{"formula": "K2(H6TeO6)(SeO4) (potassium selenate tellurate)", "sg": "No. 15", "xc": "r²SCAN", "stiffness matrix element C44 [GPa]": 19.1, "stiffness matrix element C55 [GPa]": 20.5, "stiffness matrix element C66 [GPa]": 6.2, "stiffness matrix element C15 [GPa]": -3.2, "stiffness matrix element C25 [GPa]": 6.9, "stiffness matrix element C35 [GPa]": 4.2}
{"formula": "Ba2Cu6P3 (barium copper phosphide)", "sg": "No. 189", "xc": "r²SCAN", "stiffness matrix element C11 [GPa]": 67.8, "stiffness matrix element C12 [GPa]": 42.0, "stiffness matrix element C13 [GPa]": 19.0, "stiffness matrix element C33 [GPa]": 164, "stiffness matrix element C44 [GPa]": 25.8}